| formula | symmetry | functional | result |
|---|---|---|---|
| TaZrB4 | P6/mmm | r²SCAN | volume of the unit cell (6 atoms) 57.99 Å³ |
| O3-TiNaS2 | - | r²SCAN | volume of the unit cell (hexagonal axes) 220.2 Å³; number of formula units Z 3 |
| PdPtHf4 | P4/mmm | rMS-RPBEl | volume of the unit cell (6 atoms) 114.5 Å³ |
| Zn2SSe | P-4m2 | GGA-PBE | volume of the unit cell 87.37 Å³; number of atoms in the cell 4 |
| GaAlAu2Se4 | I222 | rev-vdW-DF2 | volume of the unit cell 388.4 Å³; number of formula units Z 2 |
| beta-FeB | Pnma | revTPSS | volume of the unit cell (8 atoms) 61.76 Å³ |
| Ga3Ag2Mg2 | C2/m | r²SCAN | volume of the unit cell (Z = 2) 257.9 Å³ |
| Li2BrCl | Fd-3m | GGA-PBEsol | volume of the unit cell 1152 Å³; number of formula units Z 16; volume per atom 18.01 Å³ |
| Sb4Se3Te3 | Cm | LDA | volume of the unit cell 571.9 Å³; number of formula units Z 2; volume per atom 28.59 Å³ |
| Cu | Fm-3m | PET-OMat-S (machine-learned potential) | volume of the unit cell 47.13 Å³; number of atoms in the cell 4 |
| K6HgSe4 | P63mc | r2SCAN+rVV10 | volume of the unit cell 723.6 Å³; number of atoms in the cell 22; volume per atom 32.89 Å³ |
| Nb2Ta4C5 | C2/m | r²SCAN | volume of the unit cell 264.9 Å³; number of atoms in the cell 22 |
| RhUP2 | P4/nmm | r²SCAN | volume of the unit cell (Z = 2) 131.9 Å³ |
| ZnRh2B2 | I4/mmm | revTPSS | volume of the unit cell 106.8 Å³; number of formula units Z 2; volume per atom 10.68 Å³ |
| Mo3Sr2As3 | P-6m2 | r²SCAN | volume of the unit cell (Z = 2) 362.2 Å³; volume per atom 22.64 Å³ |
| Pb4ZnSe4Te | I4mm | GFN1-xTB (tight binding) | volume of the unit cell (Z = 2) 528.6 Å³ |